DFT results

1. tetragonal TiVN2 (P4/mmm), T/K = 600: r2SCAN cubic-to-harmonic force ratio in percent at classical thermal displacements 20, 4ph percentage of the scattering rate of heat-carrying modes 38, percentage of lattice thermal conductivity from wave-like tunnelling 3
2. monoclinic Ti2CoAl5 (C2/m): PBEsol (remark: without LO-TO splitting) maximum zone-center phonon frequency (no LO-TO splitting) 414 1/cm
3. orthorhombic NbAsO4 (Pnna): r2SCAN number of electrons in occupied 2p states per O atom 4.9, normalized first moment of the occupied O 2p projected density of states about the VBM -2.90 eV
4. tetragonal Ag2MgSnS4 (I-4), CB electrons: r2SCAN + SOC S at carrier concentration 1e+18 cm⁻³ and T = 300 K -295 μV/K, S at carrier concentration 1e+19 cm⁻³ and T = 300 K -123 μV/K, S at carrier concentration 1e+20 cm⁻³ and T = 300 K -34 μV/K
5. TaAl3 deposited on AlN(10-10): r2SCAN with HSE06 band edges (remark: this method failed its lab check) electron Schottky barrier 2.46 eV, hole Schottky barrier 3.14 eV
6. Hf3ZrBi2P2 (P3m1): r2SCAN N(E_F) including spin-orbit coupling 0.23 per eV per atom
7. SnTa3S8 (P63mc): r2SCAN absorption cross section per unit volume of a small sphere in water from 400 to 700 nm 18 μm²/μm³, absorption cross section per unit volume of a small sphere in water from 700 to 1350 nm 9.0 μm²/μm³
8. tetragonal ordered Ga0.6Al0.4N (I-4m2): PET-OMAD-S (machine-learned potential) V/N 11.0 Å^3/atom
9. tetragonal Sc2MnRh5B2 (P4/mbm): r2SCAN density of states at the Fermi level 0.36 per eV per atom
10. monoclinic BaBiAs (P2_1/m): r2SCAN+rVV10 spectral extent of optical hyperbolicity 1.01 eV, absorptive part ε_2 of the interband dielectric function averaged from 800 to 2500 nm 27
11. trigonal ordered Ba0.5Ca0.5ZnSn (P-3m1): HSE06 (remark: without LO-TO splitting) maximum zone-center phonon frequency (no LO-TO splitting) 185 1/cm
12. orthorhombic Ti4CuAl3 (Pmma): r2SCAN enthalpy of formation -0.35 eV per atom
13. cubic TiRuIrAl (F-43m): r2SCAN average longitudinal optical (LO) phonon energy 41 meV
14. trigonal CaSiTeO6 (P312), T/K = 300: r2SCAN lattice heat conductivity 14 W/m·K, κ_L (isotopically pure) 14 W/m·K, lattice thermal conductivity of a polycrystal with 100 nm grains 8.5 W/m·K, lattice heat diffusivity 5.7 mm²/s, constant-volume volumetric heat capacity ρc_v 2.37 MJ/(m³ K), anharmonic phonon linewidth as a percentage of phonon frequency (weighted by heat capacity) 0.86
15. film of anti-Ruddlesden–Popper Ca4Bi2O(001) on tetragonal ZnP2(001): r2SCAN+rVV10 work per unit area to separate the interface into two free surfaces 0.57 J m⁻², shortest interfacial contact distance 2.85 Å, interfacial dipole -0.31 eV
16. hexagonal La5Ge3S (P6_3/mcm): r2SCAN V/N 28.5 Å^3/atom
17. orthorhombic Tl5PS4Cl2 (Amm2): r2SCAN+rVV10 shifted to the HSE06 gap static refractive index n(0) 2.44, clamped-ion dielectric permittivity ε(∞) 5.96, real part of the complex refractive index at 589 nm 2.65, zero-frequency electronic birefringence Δn(0) 0.140, birefringence at 589 nm 0.228, direct optical absorption onset E_onset at 1 μm⁻¹ 2.47 eV
18. orthorhombic V7B4C4 (Immm): r2SCAN elastic constant C44 204 GPa, elastic constant C55 202 GPa, elastic constant C66 274 GPa
19. monoclinic Cd4(SH)S3Br (P2_1/m): r2SCAN+rVV10 V/N 24.6 Å^3/atom
20. orthorhombic Y3Ni4Si4 (Immm): r2SCAN absorption cross section per unit volume of a small sphere in water from 400 to 700 nm 25 μm²/μm³, absorption cross section per unit volume of a small sphere in water from 700 to 1350 nm 7.7 μm²/μm³
21. triclinic NaCu2ThCl8 (P-1): r2SCAN+rVV10 hole effective mass at 25° from the a* axis 30 m_0, m*_h (14° off [01−1]) 46 m_0
22. Sn4OF6 (P212121): r2SCAN clamped-ion dielectric permittivity ε(∞) 3.42, ionic permittivity 8.87, refractive index 1.85, linear birefringence 0.013, sub-gap reflectivity R 0.089, electronic part of the polarisability (α_el) 22.9 Å³ per formula unit
23. triclinic Na2TlTiCl6 (P1): HSE06 calculated smallest direct gap 2.70 eV, calculated band gap in the presence of spin-orbit coupling 2.65 eV
24. MnAlF5 (Cmcm), (001) surface, ending in half a plane of Mn over 2 F, from the bulk band edges: HSE06 surface EA 2.32 eV